GaAlSiO4 (space group Pna2_1) / r²SCAN / cell volume V (Z = 4): 403.5 Å³
Pd6MoSi6 (space group P6/mmm) / GGA-PBEsol / cell volume V: 188.4 Å³ / number of formula units Z: 1
ordered TlCuS0.5Te0.5 (space group Amm2) / r²SCAN / cell volume V (12 atoms): 334.5 Å³
SrTiV2O8 (space group P-3m1) / HSE / cell volume V: 175.5 Å³ / number of formula units Z: 1
Sr2ZnCoO4 (space group P6_3/mmc) / r2SCAN+U / cell volume V (Z = 2): 293.0 Å³
TbLu3Br6 (space group P2/m) / r2SCAN+rVV10 / cell volume V: 571.4 Å³ / number of formula units Z: 2
CdTe (space group Pnma) / GGA-PBEsol / cell volume V (8 atoms): 256.7 Å³ / volume per atom: 32.09 Å³
LiBaBO3 (space group C2/m) / SevenNet-0 (machine-learned potential) / cell volume V (24 atoms): 308.2 Å³
Mg7HgZn8Si16As32 (space group I-4) / r2SCANh / cell volume V: 2865 Å³ / number of formula units Z: 2
BiSnO2Br (space group I4mm) / HSE06+D3 / cell volume V (Z = 2): 188.4 Å³
TlAl7W12O48 (space group P1) / r²SCAN / cell volume V (Z = 1): 1059 Å³
KInO2 (space group R-3m) / B3LYP / cell volume V (hexagonal axes): 179.1 Å³ / number of formula units Z: 3 / volume per atom: 14.93 Å³
Cu(IO3)2 (space group P21/m) / r2SCAN+rVV10 / cell volume V (Z = 2): 252.9 Å³
wurtzite InP (space group P6_3mc) / PW91 / cell volume V (Z = 2): 105.8 Å³
BaPbBO3Br (space group P3) / MACE-MPA-0 (machine-learned potential) / cell volume V: 174.4 Å³ / number of atoms in the cell: 7 / volume per atom: 24.92 Å³
ZrPdGe (space group Pnma) / GAM / cell volume V: 207.8 Å³ / number of atoms in the cell: 12
Ga3AlN4 (space group Cm) / PET-OMat-S (machine-learned potential) / cell volume V: 183.5 Å³ / number of formula units Z: 2 / volume per atom: 11.47 Å³
ordered PbSi1.5Ge0.5C2 (space group R3m) / rev-vdW-DF2 / cell volume V (hexagonal axes, 30 atoms): 463.6 Å³
Zn2SSe (space group C2) / Stillinger-Weber (force field) / cell volume V: 171.8 Å³ / number of formula units Z: 2
Mg3Cd3S4Se2 (space group P3m1) / r²SCAN / cell volume V: 302.0 Å³ / number of formula units Z: 1
Sr2PbTiO6 (space group Amm2) / LDA / cell volume V: 271.6 Å³ / number of formula units Z: 2
BaAl5 (space group P6/mmm) / r²SCAN / cell volume V: 130.6 Å³ / number of formula units Z: 1 / volume per atom: 21.77 Å³
KGe3P3 (space group Pbam) / r2SCAN+rVV10 / cell volume V: 689.6 Å³ / number of atoms in the cell: 28 / volume per atom: 24.63 Å³
IO2F (space group Cc) / r2SCAN+D3(BJ) (remark: doubtful: it relaxed to a cell whose proportions differ from the given one's by over 8%) / cell volume V (Z = 4): 249.5 Å³ / volume per atom: 15.60 Å³
YPd4Au7 (space group P-1) / r²SCAN / cell volume V: 206.9 Å³ / number of atoms in the cell: 12
Y3TaO7 (space group C222_1) / r2SCANh / cell volume V: 581.7 Å³ / number of formula units Z: 4 / volume per atom: 13.22 Å³
RaLa2ZnS5 (space group I4/mcm) / r2SCAN+rVV10 / cell volume V: 879.5 Å³ / number of atoms in the cell: 36 / volume per atom: 24.43 Å³
Li2Zn2AlSb (space group R3m) / LDA / cell volume V (hexagonal axes): 316.7 Å³ / number of formula units Z: 3 / volume per atom: 17.59 Å³
Te2As2S (space group C2/m) / PET-OMat-S+D3(BJ) (machine-learned potential) / cell volume V: 500.7 Å³ / number of atoms in the cell: 20
NaLi2LuP2 (space group P-3m1) / MACE-MPA-0 (machine-learned potential) / cell volume V (Z = 1): 105.3 Å³
Bi2SiO5 (space group C2/c) / HSE / cell volume V (Z = 4): 446.7 Å³ / volume per atom: 13.96 Å³
Sr5CaO6 (space group C2/m) / r²SCAN / cell volume V: 401.0 Å³ / number of atoms in the cell: 24 / volume per atom: 16.71 Å³